First-principles data

tetragonal In2AuAg [P4/mmm, #123], at 10 GPa; DFT (r2SCAN); lowest q = 0 optical phonon frequency ν_opt (minus sign if imaginary): 69.46 1/cm
Mg2Ir5GeB2 [P4/mbm]; DFT (r2SCAN); atomic volume: 13 Å³ per atom
monoclinic ordered Mo0.25W0.75Rh2 [Cm, #8], Imm2 ordering; BEEF-vdW (remark: doubtful: it includes the strain energy of another functional's geometry); energy relative to the Cm ordering: 0.103 meV/atom
trigonal NiZnSrF6 [P-31c, #163]; r²SCAN+U; formation energy from the elements: -3.0 eV/atom
tetragonal In2Ba2O5 [P4/mmm, #123]; DFT (r2SCAN); B/G: 2.85; longitudinal sound velocity: 4.92 km s⁻¹; v_t: 2.41 km s⁻¹; Debye velocity: 2.70 km s⁻¹; Θ_D: 316 K; amorphous limit of the lattice thermal conductivity: 0.84 W/m·K
monoclinic TiZr2N4 [P21/m, #11]; DFT (r2SCAN); D_calc: 6.14 g/cc; E_hull (compound itself excluded from the hull): 46 meV/atom; cohesion energy: 6.76 eV/atom
tetragonal GaMnAg2S4 [I-4, #82]; DFT (r2SCAN); local magnetic moment on Mn: 3.88 Bohr magnetons; local magnetic moment on S: -0.05 Bohr magnetons
cubic Zr2AgS4 [Fd-3m, #227]; DFT (r2SCAN); C11: 102 GPa; C12: 71.4 GPa; C44: 24.5 GPa
MnPdTeO6 [P-31c], (0001) surface, ending in half a plane of Mn over 3 O, from the bulk band edges; r²SCAN+U; E_vac − E_CBM: 5.0 eV
monoclinic Al2Ga4O9 [C2/m, #12], (1 0 0) surface plane; DFT (r2SCAN); surface formation energy: 0.7 J m⁻²
CaIn4Bi2 [C2/m]; HSEsol+SOC; computed bandgap energy: 0.0 eV
monoclinic ZrU2Rb3Se6 [C2/m, #12]; r²SCAN+rVV10; energy above hull (E_hull): 25 meV/atom; cohesion energy: 4.64 eV/atom; D_calc: 5.99 g/cc; ΔH_f (incl. SOC): -1.564 eV/atom
tetragonal Be2SbI [I-42d, #122]; HSE06+D3; formation energy from the elements: 0.0 eV/atom
NiAs-type ScTe, -1% [1-100] uniaxial strain; DFT-PBEsol (remark: without LO-TO splitting); top zone-centre optical mode: 230 1/cm
tetragonal AlHg2AuSe4 [I-42m, #121]; PBEsol+D3(BJ) (remark: doubtful: it includes the strain energy of another functional's geometry); formation energy from the elements: -0.2 eV/atom
orthorhombic Y4LaS6 [Cmcm, #63]; DFT (r2SCAN); Im ε_inter at ħω = 0.5 eV: 29; Im ε_inter at ħω = 0.75 eV: 12; Im ε_inter at ħω = 1 eV: 7.5; Im ε_inter at ħω = 1.25 eV: 4.5; Im ε_inter at ħω = 1.5 eV: 5.7; Im ε_inter at ħω = 2 eV: 2.8
orthorhombic WZn3N4 [Pmn21, #31], (1 1 0) surface plane; DFT (r2SCAN); surface formation energy: 1.0 J m⁻²
monoclinic Nb2P4O15 [P21, #4]; DFT (r2SCAN); B/G: 1.15; longitudinal sound velocity: 5.27 km s⁻¹; v_t: 3.35 km s⁻¹; Debye velocity: 3.68 km s⁻¹; Θ_D: 454 K; amorphous limit of the lattice thermal conductivity: 1.1 W/m·K
hexagonal Hf3Zr3Ge2P [P-62m, #189]; mBEEF; formation energy from the elements: -0.9 eV/atom
La2Pd6As [R-3m]; DFT (r2SCAN); real relative permittivity (n² − k²) at 633 nm: 5.7; imaginary part of the dielectric function at 633 nm: 16
trigonal ordered ScMg0.5Zn1.5 [P-3m1, #164]; DFT (r2SCAN); bulk modulus: 75 GPa
hexagonal PtSrAs [P-6m2, #187]; DFT (r2SCAN); σ_abs/V for a small spherical nanoparticle in water at λ = 400–700 nm: 24 μm²/μm³; σ_abs/V for a small spherical nanoparticle in water at λ = 700–1350 nm: 4.2 μm²/μm³
trigonal Zn2HgSe2Te [P3m1, #156], neutral Zn vacancy (next to 1 Se and 3 Te), 24-atom cell, μ_i = μ_i(pure element); DFT-PBEsol; energy of formation: 2.1 eV
trigonal ZnCa2O3 [P-3m1, #164]; SevenNet-0+D3(BJ) (machine-learned potential); VRH shear modulus G: 37.26 GPa; E_VRH: 101.7 GPa; elastic stiffness coefficient c11: 187.4 GPa; elastic stiffness coefficient c12: 110.1 GPa; elastic stiffness coefficient c13: 81.73 GPa; elastic stiffness coefficient c33: 210.9 GPa
orthorhombic AlLi3GeO5 [Pna21, #33]; hybrid DFT (HSE06); computed direct band gap: 6.11 eV
tetragonal InMg2Sc [P4/mmm, #123]; DFT (r2SCAN); formation energy from the elements: -0.3 eV/atom
Magnéli phase V5O9; r²SCAN+U+rVV10; shear elastic modulus: 90 GPa; modulus of elasticity: 235 GPa
Cs2LiCrBr6 [P-3m1], spins parallel; DFT (r2SCAN); maximum atom-resolved spin moment: 2.936 Bohr magnetons
monoclinic Ca3SrBa2Te6 [C2/m, #12]; HSE06 with spin–orbit coupling; intrinsic conductivity normalised by the scattering time τ along the axis of highest σ at 900 K: 4.4e-05 ×10¹⁸ per Ω m s; undoped electrical conductivity over relaxation time along the second principal axis at 900 K: 4.3e-05 ×10¹⁸ per Ω m s; undoped σ/τ along the least conducting axis at 900 K: 4.1e-05 ×10¹⁸ per Ω m s
Rb3BaMn2F9 [P-3m1]; r²SCAN+U; magnetic moment per atom: 0.0 μ_B/atom
glassy Ta-Hf-O (cation ratio Ta:Hf = 68:32); r²SCAN+rVV10 (remark: a learned potential made the glass); optical dielectric constant: 4.07; ε(0): 16.6
tetragonal Ni2NbTi2 [P4/mbm, #127]; DFT (r2SCAN); average Ti Bader charge: 1.28 e; average Nb Bader charge: 0.16 e; average Ni Bader charge: -1.35 e